Computed values

| crystal | symmetry | theory | result |
|---|---|---|---|
| Fe6CN2 | C2/m | r2SCAN | K_0 162 GPa |
| In₂SbTe | P4/mmm | r²SCAN+rVV10 | K_0 55 GPa |
| RbMoF6 | Immm | HSE06 | calculated electronic band gap 2.2 eV |
| Ca₃MgAu₆Ge₄ | Imm2 | r2SCAN | unscreened Drude ħω_p 3.40 eV; unscreened plasma energy (minimum over polarisation directions) 2.69 eV; lowest plasmon energy 12.73 eV; total solar absorptance of an opaque surface 45 %; T_vis of a 10 nm film 22 %; width of the photon-energy range with hyperbolic dispersion 0.00 eV |